Calculated properties

compound, theory, longitudinal sound speed [km s⁻¹], transverse speed of sound [km s⁻¹], Debye temp. [K], experiment
B3 aluminium arsenide, AM05, 5.81, 3.31, 382, "longitudinal speed of sound = 5.7 km/s (approximate, derived from GaAs/AlAs superlattice line frequencies with elastic model, along growth axis, Raman folded acoustic phonons), Debye temperature = 417 K (cubic, 300 K)"